Within DFT-r2SCAN, tetragonal CaAg2O4 [No. 88] is found to have a bulk/shear modulus ratio of 2.26, a longitudinal sound velocity of 5.43 km/s, a sound velocity vT (shear mode) of 2.87 km/s, an average sound velocity of 3.21 km/s, a characteristic Debye temperature Θ of 410 K and a minimum phonon thermal conductivity of 1.1 W/(m K).